First-principles data

| crystal | symmetry | case | method | remark | result |
|---|---|---|---|---|---|
| Mg6SeS5 | C2/m | Mg-site Cr, site 4i at 0.26 0 0.75 | r2SCAN with HSE06 band edges | - | transition level ε(0/1+) measured from the VBM 1.93 eV; transition level ε(0/1+) measured down from the CBM 1.60 eV; transition level ε(1-/0) measured from the VBM 3.06 eV; transition level ε(1-/0) measured down from the CBM 0.48 eV |
| La2(CN2)3 | C2/m | - | r2SCAN meta-GGA | - | root-mean-square displacement of La along one axis at 0 K 0.035 Å; root-mean-square displacement of C along one axis at 0 K 0.059 Å; root-mean-square displacement of N along one axis at 0 K 0.066 Å |
| Sr-Au-Ga compound Sr2Au2Ga | C2/m | - | r2SCAN meta-GGA | - | volume 26.4 Å³/atom |
| Hf2VSe6 | C2/m | - | r2SCAN+rVV10 | - | density ρ 6.69 g/cm³ |
| indium plutonium bromide InPu2Br6 | P-31m | - | r2SCAN+rVV10 | - | formation energy relative to the convex hull 94 meV atom⁻¹; energy of cohesion 3.73 eV atom⁻¹; density ρ 5.36 g/cm³; formation energy with SOC -1.575 eV atom⁻¹ |
| silver thiophosphate (Ag3PS4) | Pmn2_1 | - | r2SCAN meta-GGA | - | maximum e33 over all directions 0.79 C m⁻²; maximum e31,f 1.18 C m⁻² |
| Fe-Pt compound Fe2Pt5 | C2/c | neutral Fe vacancy, Fe-rich | r2SCAN meta-GGA | - | E_form 1.79 eV |
| Sr2PdF6 | Cmce | - | r2SCAN meta-GGA | - | frequency of the highest phonon mode 569 cm-1; highest zone-center longitudinal optical phonon frequency 569 cm-1; mean phonon frequency 236 cm-1; Debye temperature from the mean lattice vibrational frequency 452 K; largest phonon DOS gap 56 cm-1; zero-point vibrational energy (ZPVE) 43.8 meV atom⁻¹ |
| PmPuN2I | P2_1/m | - | r2SCAN meta-GGA | - | density ρ 7.66 g/cm³ |
| lanthanum gold oxide LaAu7O12 | Im-3 | on the lattice of LaCu7O12 | r2SCAN meta-GGA | - | ⟨dNN⟩ 1.950 Å; average Au-site bond length (first coordination sphere) 1.939 Å |
| silver beryllium tin sulfide Ag2BeSnS4 | I-42m | - | r2SCAN meta-GGA | - | me* (DOS) 0.22 mₑ; effective density of states at the conduction band edge at room temperature 2.6e+18 cm⁻³; gap to the next-higher conduction band 1.71 eV; hole effective mass mh* 0.96 mₑ; density of states effective mass of holes 2.2 mₑ; 300 K effective density of valence-band states NV 8.1e+19 cm⁻³ |
| calcium silver germanide CaAg2Ge | R-3m | - | r2SCAN+SOC | - | density of states N(E) averaged over approximately EF ± 0.2 eV 0.265 states/eV per atom; mean Fermi speed 7.342 10⁵ m/s |
| Nb-Ni-Cu-Al compound NbNiCuAl | F-43m | - | r2SCAN meta-GGA | - | DOS at the Fermi level 0.54 per eV per atom |
| sodium thallium calcium oxide NaTlCa2O4 | Imma | - | r2SCAN meta-GGA | - | per-atom electron population of the occupied Tl(6s) states 1.0; centre of gravity of the occupied Tl 6s states with respect to the top of the valence band -5.01 eV; per-atom electron population of the occupied Tl(6p) states 0.8; centre of gravity of the occupied Tl 6p states with respect to the top of the valence band -2.34 eV; per-atom electron population of the occupied O(2p) states 5.2; centre of gravity of the occupied O 2p states with respect to the top of the valence band -1.24 eV |
| lanthanum oxynitrate (LaO(NO3)) | Pcca | mobile electrons | r2SCAN + spin-orbit coupling | The electrons are so heavy that they may hop rather than move in bands, which the calculation assumes | thermoelectric power (TEP) at room temperature with doping of 1e+18 per cubic centimetre -776 uV/K; thermoelectric power (TEP) at room temperature with doping of 1e+19 per cubic centimetre -577 uV/K; thermoelectric power (TEP) at room temperature with doping of 1e+20 per cubic centimetre -379 uV/K; thermoelectric power (TEP) at room temperature with doping of 1e+21 per cubic centimetre -181 uV/K |
| Rb3Co2PaO6 | C2/m | - | r2SCAN+U | - | net magnetic moment μ 0.50 Bohr magnetons per atom |
| RaCr(PO4)2 | C2/m | - | r2SCAN+U | - | 300 K effective density of valence-band states NV 2.2e+20 cm⁻³; ΔE to next VB (same spin) 0.28 eV; energy offset to the valence-band maximum of the other spin channel 0.45 eV |
| yttrium bismuth selenide YBiSe3 | P2_1/m | - | r2SCAN shifted to the HSE06 gap + spin-orbit coupling | - | calculated E_onset − Eg 0.19 eV; energy at which direct absorption first reaches 10 per micrometre 1.73 eV; direct-transition absorption coefficient α(589 nm) 14 per μm; ideal PCE at 0.5 μm absorber thickness (direct transitions only) 26.5 % |
| zinc zirconium niobium oxide ZnZrNb2O8 | P2 | - | r2SCAN meta-GGA | - | avg. Bader vol. (Zn) 9.1 Å^3; avg. Bader vol. (Zr) 10.1 Å^3; avg. Bader vol. (Nb) 9.1 Å^3; avg. Bader vol. (O) 12.8 Å^3 |
| uranium cobalt germanide UCo2Ge2 | I4/mmm | +0.8% biaxial strain in the (001) plane | DFT (PBEsol) | - | lowest ω_opt(Γ) (< 0 if imaginary) 97.51 cm-1 |
| lanthanum yttrium silicide LaYSi3 | Cmcm | - | r2SCAN meta-GGA | - | hyperbolic spectral bandwidth Δ(ħω) 0.00 eV; average interband ε₂ between 800 and 2500 nm 40 |
| lithium orthothiostannate (Li4SnS4) | Pnma | - | r2SCAN meta-GGA | - | Sn–S nearest-neighbor distance 2.39 Å; Li–S nearest-neighbor distance 2.41 Å |
| Ti-Pd-Au compound Ti2Pd3Au6 | C2/m | - | r2SCAN meta-GGA | - | shear modulus of elasticity 53.2 GPa; Young modulus 145 GPa; Poisson ratio 0.36; density ρ 14.9 g/cm³; hydrostatic bulk modulus 172 GPa; universal anisotropy index A^U 1.1 |
| manganese copper nickel selenide Mn2CuNiSe4 | P-42m | - | DFT (PBEsol) | - | volume 20.3 Å³/atom |
| calcium bismuth oxide CaBi2O6 | P-31m | - | r2SCAN meta-GGA | - | bulk modulus B 91 GPa |
| GeS(001) grown on SrZrN2(10-14) | - | - | r2SCAN+rVV10 | - | W_sep 0.60 J m⁻²; minimum atom–atom distance between film and substrate 1.87 Å; interface dipole Δ 1.86 eV |
| strontium platinum copper antimonide Sr2PtCu3Sb4 | P-4m2 | - | r2SCAN meta-GGA | - | per-atom electron population of the occupied Pt(5d) states 9.3; normalized first moment of the occupied Pt 5d projected density of states about EF -3.32 eV; per-atom electron population of the occupied Cu(3d) states 9.8; normalized first moment of the occupied Cu 3d projected density of states about EF -3.33 eV; per-atom electron population of the occupied Sb(5s) states 1.7; normalized first moment of the occupied Sb 5s projected density of states about EF -9.77 eV |
| magnesium cadmium oxide MgCdO2 | R-3m | O vacancy, in the growth that favours it most | r2SCAN with HSE06 band edges | further charges may be stable | E_f(q = +2, EF = E_VBM) -2.68 eV; E_f(q = +1, EF = E_VBM) -0.61 eV; E_f(q = 0, EF = E_VBM) 1.68 eV |
| TiNb2WO10 | P21/m | - | HSE06 hybrid DFT | - | calculated bandgap 3.46 eV |
| VRh2Pt | P4/mmm | - | r2SCAN meta-GGA | - | 450 nm reflectance 71 %; 550 nm reflectance 71 %; 633 nm reflectance 71 %; 650 nm reflectance 71 % |
| Mg3STe2 | Imm2 | - | r2SCAN meta-GGA | - | density ρ 3.377 g/cm³; ⟨dNN⟩ 2.573 Å; lattice parameter a 4.374 Å; b 13.18 Å; cell length c 6.146 Å; ⟨d⟩ from the Mg site to its 4 NNs 2.684 Å |
| h-boron nitride | - | complex of B-site C and B-site Al | HSE06 hybrid DFT | shallow levels aren't counted | highest stable charge state 1 e |